PbTiF6 (space group R-3m) was studied in DFT (r2SCAN), where its total magnetic moment per formula unit equals 0.00 μB.